We ran DFT-r2SCAN on LaPt2Al [P63/mmc] and found that its volume of the conventional unit cell (8 atoms) is 166.8 Å³. When Pd5PtGa2 [Pbam] is calculated with DFT-r2SCAN, the cell volume (16 atoms) is 235.2 Å³.